Crystal; Space group; Theory; Result
Al2BiAs; No. 122; HSE06+D3; cell volume per atom 25.9 Å³ per atom
TiMnRhGa; No. 119; r2SCAN meta-GGA; "energy above hull (E_hull) 28 meV per atom; cohesion energy 4.64 eV atom⁻¹; ρ_calc 8.00 g/cm³"